Formula, Space group, Case, Functional, Remark, Result
tetragonal K4Cd4As2BiSb, I4mm, "-3.6% biaxial strain in the (110) plane, other dimensions held", PET-OMat-S (machine-learned potential), -, E(ε) − E(0) 14.61 meV atom⁻¹; average in-plane stress (σ_xx + σ_yy)/2 (tensile > 0) -2.320 GPa
orthorhombic GeSe2 (germanium(IV) selenide), Fdd2, -, DFT (r2SCAN), -, orientationally averaged effective hole mass (harmonic average) 3.350 m_e
monoclinic C17H16INO2, P2_1, -, r2SCAN+rVV10 shifted to the HSE06 gap, -, n(589 nm) at 14° from the a axis 1.82; index of refraction along b at a wavelength of 589 nm 1.83; index of refraction at 589 nm for light polarized 26° from the c-axis 1.91
tetragonal Cs2AgF4, -, -, DFT (r2SCAN), -, B/G 2.90; longitudinal sound velocity v_L 3.18 km/s; shear sound velocity 1.55 km/s; average speed of sound 1.74 km/s; Debye temperature 188 K; theoretical minimum κ_L 0.46 W m⁻¹ K⁻¹
monoclinic cobalt chromium telluride (CoCr3Te8), C2/m, -, r2SCAN+rVV10, -, Fermi-level DOS including spin-orbit effects 0.49 per eV per atom
NiZrSnS3, P21/m, -, r2SCAN+rVV10, -, conduction-band effective mass along b 0.70 m_e; effective electron mass at 7° to the a* axis 1.2 m_e; effective mass of electrons at an angle of 7° to the crystallographic c axis 1.5 m_e
amorphous LaAlO3, -, Zn on Al's site, hybrid DFT (HSE06), this method missed its lab check; a learned potential made the glass, "standard deviation over sites of the vertical charge transition level above the VBM, charge 0 to -1 0.38 eV"
tetragonal HfGe5N8, I-4, -, DFT (PBEsol), -, Γ-point frequency of the computational cell's topmost phonon branch 857.2 cm-1
rhombohedral Pu3PO3, R-3, -, hybrid DFT (HSE06), -, calculated energy gap 0.2 eV
rhombohedral SrRh3 intermetallic, R-3m, -, DFT (r2SCAN), -, second-order elastic constant C11 180 GPa; second-order elastic constant C12 98.9 GPa; second-order elastic constant C13 90.7 GPa; second-order elastic constant C33 236 GPa; second-order elastic constant C44 38.8 GPa; second-order elastic constant C14 20.5 GPa
orthorhombic Ba2MgGa2 intermetallic, Immm, -, DFT (r2SCAN), -, average Bader volume per Ba atom 33.5 Å³; average Bader volume per Mg atom 12.2 Å³; average Bader volume per Ga atom 44.4 Å³
monoclinic Sc6As2Te3S, C2/m, -, hybrid DFT (HSE06), -, calculated energy gap 0.0 eV